{"compound": "As₂Cd₄S (112̄0)", "space_group": "#156", "system": "11.1 Å film", "method": "GGA-PBEsol", "E_surf [J/m2]": 0.22}
{"compound": "BaGaGe (101̄2)", "space_group": "#194", "method": "r2SCAN+rVV10", "E_surf [J/m2]": 0.64}